Y₃CuTe₂ in C2/m | r²SCAN+rVV10 | ρλ along the worst axis: 44.8 ×10⁻¹⁶ Ω m²
MgGeAs₂(101) (I4̄2d) with an AgInS₂(101) (I4̄2d) overlayer, lattice match 2 | HSE06 (remark: this method missed its lab check) | ΔEv (film relative to the substrate): -0.44 eV | ΔEc (film relative to the substrate): -0.51 eV
SrLa₂SnO₆ in R3 | PBEsol | me*: 0.54 mₑ
YAgMgF₆ in P4₂nm | r2SCAN | powder SHG coefficient: 0.08 pm/V | maximum second-order NLO coefficient d for co-polarized fundamental and SH waves: 0.20 pm/V | Miller's ratio: 0.042 pm/V
PbSiCl₆ in Fm3̄m | HSE06 (remark: doubtful) | orientationally averaged effective hole mass (harmonic average): 1.633 mₑ
dirhodium trioxide (010) surface in Pbcn, outermost layer O, subsurface 2 O | r2SCAN | displacement of surface oxygen atoms away from the middle of the slab: -0.11 Å
matlockite-type CeOBr | r²SCAN+rVV10 | net magnetization: 0.33 Bohr magnetons per atom
Si–N glass (46.5 at.% Si and 53.5 at.% N, 2.68 g/cm3) | r²SCAN+rVV10 (remark: a learned potential made the glass) | isochoric specific heat capacity from harmonic phonons at 500 K: 0.963 J/(g K) | isochoric specific heat capacity from harmonic phonons at 600 K: 1.03 J/(g K)
ordered Hf₀.₇₅Zr₀.₂₅S₂ in R3̄m | r²SCAN+rVV10 | volume: 23.0 Å3/atom
Y₃Mg₃IrPdCu in P6̄ | r2SCAN | shear modulus: 24.8 GPa | Young modulus: 67.1 GPa | ν: 0.35 | density: 6.14 g/cc | bulk modulus under hydrostatic loading: 76.0 GPa | universal anisotropy index (5G_V/GR + KV/KR − 6): 0.46
TbIrSi₃ in I4mm | r2SCAN | unscreened intraband plasma energy: 4.21 eV | lowest principal unscreened plasma frequency: 4.11 eV | lowest plasmon frequency: 18.62 eV | solar absorptance of an opaque sample: 44 % | VLT (10 nm film): 21 % | spectral extent of optical hyperbolicity: 0.00 eV
Sr₂InAlO₅ in Cmc2₁ | r2SCAN | strongest IR peak position: 384 1/cm | integrated IR intensity (strongest peak): 844 km/mol | sum of infrared (IR) band intensities: 5662 km/mol | highest LO frequency of the IR-active modes: 812 1/cm